Computed values

RuAl(100) (Pm-3m) grown on SnO2(100) (P42/mnm), fit 2 / r2SCAN+rVV10 (remark: this method failed a lab check: work of separation) / interface separation energy: 2.72 J/m2
FrLaMnTe3 (Cmcm) / r2SCAN+rVV10 / electric field gradient (EFG) V_zz at manganese nuclei: -2.88 ×10²¹ V/m² / (V_xx − V_yy)/V_zz at the Mn site: 0.14 / Mn quadrupolar coupling magnitude: 23.0 MHz / highest pure quadrupole resonance frequency of manganese: 6.88 MHz
BeGeN2 (#122), (1 1 0)-oriented surface, 7.4 Å thin film / HSE06 / surface electron affinity χ: 3.49 eV
Sr6RhPt2 (P-31m) / r²SCAN / atomic volume: 36.6 A^3/atom
La3Ni4Cu2 (#12) / r²SCAN / unscreened free-carrier plasma energy ħω_p: 3.12 eV / minimum unscreened ħω_p over polarizations: 2.87 eV / first (lowest) plasmon energy: 11.61 eV / quasi-static Q_LSPR (−ε_1/ε_2) at 633 nm: 0.08 / opaque-surface solar absorptance α_sol: 41 % / daylight transmittance of a 10 nm film: 20 %
CoNi2MgC (#123) / OFR2 / atomic volume: 10.7 A^3/atom
GaGeAt (Cmcm) / r2SCAN+rVV10 / electric field gradient (EFG) V_zz at gallium nuclei: -15.3 ×10²¹ V/m² / (V_xx − V_yy)/V_zz at the Ga site: 0.43 / Ga quadrupolar coupling magnitude: 63.2 MHz / highest pure quadrupole resonance frequency of gallium: 32.6 MHz / electric field gradient (EFG) V_zz at germanium nuclei: -3.30 ×10²¹ V/m² / (V_xx − V_yy)/V_zz at the Ge site: 0.46
Sc2Ni3IrGe4 (#115) / r²SCAN / enthalpy of formation: -0.63 eV per atom